DFT results

crystal & space group & system & functional & ΔE$_{f}$(q = +1) with the Fermi energy at the VBM [eV] & ΔE$_{f}$(q = 0) with the Fermi energy at the VBM [eV] & ΔE$_{f}$(q = -1) with the Fermi energy at the VBM [eV] \\
\hline
ordered Mg$_{0.25}$Cd$_{0.5}$Zn$_{0.25}$Se & #82 & N incorporated on the Se sublattice (N$_{\mathrm{Se}}$), under the most favorable growth conditions for the defect & r2SCAN+rVV10 with HSE06 band edges & 3.09 & 3.18 & 3.54 \\